Computed values

CuAu-type InGaAs2, Si_Ga–V_Ga complex, an ordered alloy | HSE06 (remark: Si_Ga–v_Ga(-2) can rearrange into a lower defect; Si_Ga–v_Ga can rearrange into a lower defect; shallow levels aren't counted) | lowest stable charge: -2 e
ZrSiO4 (I41/amd), N on O's site next to P on Si's site | HSE06 (remark: shallow levels aren't counted) | lowest stable charge: -2 e
monoclinic ZrO2 (P21/c), Ca on Zr's site next to Mg on Zr's site | HSE06 (remark: shallow levels aren't counted) | lowest stable charge: -4 e
hafnon (hafnium(IV) silicate), Al_Si–F_O complex | HSE06 (remark: Al_Si–F_O(-2) has rearranged away from the named sites; the host may rearrange around Al_Si–F_O(-2); shallow levels aren't counted) | lowest stable charge: -2 e
2H-tungsten(IV) selenide (No. 194), V_Se–V_W complex | HSE06 (remark: v_Se–v_W(-3) may not be converged; shallow levels aren't counted) | lowest stable charge: -3 e
beta-trisilicon tetranitride, C_Si–P_Si complex | HSE06 (remark: C_Si–P_Si(-5) can rearrange into a lower defect; C_Si–P_Si(-5) has rearranged away from the named sites; the host may rearrange around C_Si–P_Si(-5); C_Si–P_Si(-5) may not be converged; some electrons of C_Si–P_Si(-5) may be the host's own; shallow levels aren't counted) | lowest stable charge: -5 e
zinc-blende gallium monophosphide (No. 216), S_P–S_P complex | HSE06 (remark: the host may rearrange around S_P–S_P(0); shallow levels aren't counted) | lowest stable charge: 0 e
ferroelectric orthorhombic hafnium dioxide, Si_Hf–Sr_Hf complex | HSE06 (remark: some electrons of Si_Hf–Sr_Hf(-4) may be the host's own; shallow levels aren't counted) | lowest stable charge: -4 e
alpha-Al2O3 (R-3c), C on Al's site next to Ti on Al's site | HSE06 (remark: C_Al–Ti_Al(-4) has rearranged away from the named sites; the host may rearrange around C_Al–Ti_Al(-4); shallow levels aren't counted) | lowest stable charge: -4 e
monoclinic InGaZnO4 (indium gallium zinc oxide) (No. 10), V_In–V_O complex, an ordered alloy | HSE06 (remark: shallow levels aren't counted) | lowest stable charge: -1 e